Calculated properties

We ran DFT (r2SCAN) on AlRhCe in Pnma, #62 and found that its plasma frequency is 1.88 eV, its rms Fermi velocity is 1.54 ×10⁵ m/s, its resistivity times mean free path is 25.3 ×10⁻¹⁶ Ω m², its lowest plasma frequency is 1.38 eV, its highest plasma frequency is 2.52 eV and its resistivity times mean free path along best axis is 15.1 ×10⁻¹⁶ Ω m². We ran DFT (r2SCAN) on CaLa7Sc8O24 in Pm and found that its nearest neighbours (Sc–O) is 2.08 Å, its nearest neighbours (Ca–O) is 2.36 Å and its nearest neighbours (La–O) is 2.38 Å. When a copper-for-indium substitution in zincblende InP is calculated with DD-RSH-CAM (remark: further charges may be stable), the transition level above valence band (-1/-2) is 1.23 eV and the transition level below conduction band (-1/-2) is 0.23 eV. When CaPtGe2Si in I4mm is calculated with DFT (r2SCAN), the quadrupole coupling size (Ge) is 45.8 MHz, the highest NQR line (Ge) is 7.44 MHz, the field gradient Vzz (Si) is -4.21 ×10²¹ V/m² and the field gradient's asymmetry (Si) is 0.00. We ran r2SCAN+rVV10 on GaZnCuAgS₄ in I-4, #82 and found that its bulk modulus is 80 GPa. When ZnSrO₂ in P3₁21, #152 is calculated with DFT (r2SCAN), the electronic permittivity is 3.64, the ionic permittivity is 10.6, the refractive index is 1.91, the birefringence is 0.006, the reflectance below the gap is 0.097 and the electronic polarisability is 6.78 Å³ per formula unit. We ran DFT (r2SCAN) on PdBa₂H₂S₁₀O₃₄ in P-1, #2 and found that its elastic constant (C45) is 0.5 GPa, its elastic constant (C46) is 0.8 GPa and its elastic constant (C56) is 2.8 GPa. When spodiosite-type Ca₂AsO₄Cl (temp. 300 K) is calculated with DFT (r2SCAN), the median free path (heat carriers) is 8.1 nm, the median speed (heat carriers) is 2.6 km/s and the median lifetime (heat carriers) is 3.2 ps. When ZrCrAl6 in P4/mmm is calculated with DFT (r2SCAN), the mean spins with what they induce (Cr) is 2.4 μB. When Mo₂Ga₃S₇ in P-6, #174 is calculated with evGW0 from r2SCAN, the least direct gap by evGW0 is 2.36 eV. When Ca₂SrN₂ in P-3m1, #164 is calculated with r2SCANh, the energy of formation is -0.8 eV per atom. When ErNdLi₂Se₄ in P2/m, #10 is calculated with hybrid DFT (HSE06) (remark: 4f levels left out), the calculated least direct gap is 2.22 eV. We ran DFT (r2SCAN) on RbHf2(PO4)3 in R-3c and found that its rms displacement along one axis at 298 K (Rb) is 0.181 Å, its rms displacement along one axis at 298 K (Hf) is 0.063 Å, its rms displacement along one axis at 298 K (P) is 0.070 Å and its rms displacement along one axis at 298 K (O) is 0.111 Å. We ran DFT (r2SCAN) on GaTi₆As₂ in P-62m, #189 and found that its electrons per atom (filled shells, Ti 3d) is 3.0, its band centre from the Fermi level (filled shells, Ti 3d) is -1.47 eV, its electrons per atom (filled shells, Ga 4s) is 1.2, its band centre from the Fermi level (filled shells, Ga 4s) is -7.01 eV, its electrons per atom (filled shells, Ga 4p) is 2.7 and its band centre from the Fermi level (filled shells, Ga 4p) is -2.33 eV. When La2Ni3SnGe4 in P-4m2 is calculated with DFT (r2SCAN), the electrons per atom (filled shells, Sn 5s) is 1.2, the band centre from the Fermi level (filled shells, Sn 5s) is -8.55 eV, the electrons per atom (filled shells, Sn 5p) is 2.5, the band centre from the Fermi level (filled shells, Sn 5p) is -4.42 eV, the electrons per atom (filled shells, Ge 4s) is 1.4 and the band centre from the Fermi level (filled shells, Ge 4s) is -8.94 eV. When C2H6N3O4PS in Cc is calculated with r2SCAN+rVV10, the energy above hull is 142 meV/atom, the cohesive energy is 4.42 eV/atom and the density is 1.87 g/cm³.